Calculated properties

1. Na6TaNbSe8 (space group P-4): HSE06 magnetic moment per formula unit 0.00 μB